HfNb2O8Ti [#6] / SevenNet-0 (machine-learned potential) / cell volume V: 144.6 Å³ / number of atoms in the cell: 12